Calculated properties

r2SCAN+SOC run on CrIr3 in Pm-3m, Pt substituting for Cr, 25% Pt finished: density of states within about 0.4 eV of the Fermi level = 0.821 states/eV per atom, net spin moment of the cell = 3.937 μB, largest spin moment on one atom = 2.507 μB, largest orbital moment on one atom, in size = 0.075 μB
r2SCAN+U run on MgMnO(AsO4) in P212121 finished: energy above hull = 79 meV/atom, density = 3.81 g/cm³